Computed values

| Compound | Space group | Case | Method | Result |
|---|---|---|---|---|
| (01-12)-oriented rhombohedral Ti3Ni4Zn surface | R-3m, No. 166 | top layer Ni, then 2 Ti and, on the other side, top layer Ni, then TiZn | r²SCAN | mean surface excess energy per unit area 2.17 J m-2; tensile surface stress averaged over both faces and all in-plane directions 2.2 N/m |
| (001)-oriented tetragonal SiTe2 surface | I-42d, No. 122 | top layer 2 Te, then Si and, on the other side, top layer Si, then 2 Te | r2SCAN+rVV10 | mean surface excess energy per unit area 0.63 J m-2; occupied surface-state energy referenced to the valence band top 0.17 eV; unoccupied surface-state position below the conduction band edge 0.53 eV; tensile surface stress averaged over both faces and all in-plane directions 0.7 N/m |
| (101)-oriented orthorhombic BaZrO3 surface | Imma, No. 74 | top layer BaO, then ZrO2 and, on the other side, top layer ZrO2, then BaO | r²SCAN | mean surface excess energy per unit area 1.17 J m-2; occupied surface-state energy referenced to the valence band top 0.75 eV; tensile surface stress averaged over both faces and all in-plane directions 1.7 N/m |
| (110)-oriented monoclinic Ca2Pd2Sb surface | C2/c, No. 15 | top layer 2 Ca, then Pd and, on the other side, top layer Pd, then Ca | r²SCAN | mean surface excess energy per unit area 1.03 J m-2; tensile surface stress averaged over both faces and all in-plane directions 0.5 N/m |
| (001)-oriented tetragonal Sc4GeTe3 surface | I4/mmm, No. 139 | top layer Sc, then 2 Te and, on the other side, top layer Sc2GeTe, then Sc | r²SCAN | mean surface excess energy per unit area 0.52 J m-2; tensile surface stress averaged over both faces and all in-plane directions 1.7 N/m |
| (112)-oriented orthorhombic CdAsP surface | I2_12_12_1, No. 24 | top layer Cd, then As, As, Cd and P and, on the other side, top layer P, then P and Cd | r²SCAN | mean surface excess energy per unit area 0.58 J m-2; tensile surface stress averaged over both faces and all in-plane directions 0.8 N/m |
| (110)-oriented monoclinic Pr2AlGe6 surface | C2/m, No. 12 | top layer 2 Ge, then 2 Ge and, on the other side, top layer Ge, then Pr | r²SCAN | mean surface excess energy per unit area 0.86 J m-2; tensile surface stress averaged over both faces and all in-plane directions 1.1 N/m |
| (10-11)-oriented hexagonal Zr5Sn3N surface | P6_3/mcm, No. 193 | top layer ZrSn, then ZrSn and ZrSn and, on the other side, top layer Zr, then N | r²SCAN | mean surface excess energy per unit area 1.58 J m-2; tensile surface stress averaged over both faces and all in-plane directions 1.6 N/m |
| (21-30)-oriented hexagonal ScGaO3 surface | P6_3cm, No. 185 | top layer Ga0.5O (out of ScGaO3), then half a plane of O, ScGa0.5O (out of ScGaO), half a plane of O and ScGaO3 and, on the other side, top layer half a plane of O, then 0.5 Ga (out of ScGaO), half a plane of O, ScGa0.5O2 (out of ScGaO3) and ScGaO3 | r²SCAN | mean surface excess energy per unit area 1.25 J m-2; occupied surface-state energy referenced to the valence band top 0.20 eV; tensile surface stress averaged over both faces and all in-plane directions 1.6 N/m |